CuCrHfS4 (P2/m) by r2SCAN meta-GGA => TN 67 K, magnetic ordering temperature in the mean-field approximation 110 K, Weiss temperature 26 K, magnon bandwidth W 34 meV, spin-wave velocity along the fastest direction 5.9 km s⁻¹, minimum spin-wave velocity 2.9 km s⁻¹
NiAu2F8 (C2) by r2SCAN+U+rVV10 => TN 2.1 K, magnetic ordering temperature in the mean-field approximation 3.1 K, Weiss temperature -1.5 K, magnon bandwidth W 1.0 meV, spin-wave velocity along the fastest direction 0.49 km s⁻¹, minimum spin-wave velocity 0.14 km s⁻¹
CaCuP2O7 (P-1) by r2SCAN+U => TN 12 K, magnetic ordering temperature in the mean-field approximation 24 K, Weiss temperature -23 K, magnon bandwidth W 12 meV, spin-wave velocity along the fastest direction 9.4 km s⁻¹, minimum spin-wave velocity 0.77 km s⁻¹
Li3FeV(PO4)2(OH)2 (P1) by r2SCAN+U => TN 7.5 K, magnetic ordering temperature in the mean-field approximation 18 K, Weiss temperature 9.3 K, magnon bandwidth W 6.5 meV, spin-wave velocity along the fastest direction 0.59 km s⁻¹, minimum spin-wave velocity 0.19 km s⁻¹
BaGd2CoO5 (Immm) by r2SCAN+U => TN 50 K, magnetic ordering temperature in the mean-field approximation 219 K, Weiss temperature -20 K, magnon bandwidth W 45 meV, spin-wave velocity along the fastest direction 1.9 km s⁻¹, minimum spin-wave velocity 0.46 km s⁻¹
Ca2NiCoSi4O12 (C2) by r2SCAN+U => TN 12 K, magnetic ordering temperature in the mean-field approximation 19 K, Weiss temperature 5.8 K, magnon bandwidth W 6.9 meV, spin-wave velocity along the fastest direction 0.97 km s⁻¹, minimum spin-wave velocity 0.81 km s⁻¹
Sr6CaMn4O13 (P2_1) by r2SCAN meta-GGA => TN 198 K, magnetic ordering temperature in the mean-field approximation 558 K, Weiss temperature -580 K, magnon bandwidth W 83 meV, spin-wave velocity along the fastest direction 25 km s⁻¹, minimum spin-wave velocity 7.1 km s⁻¹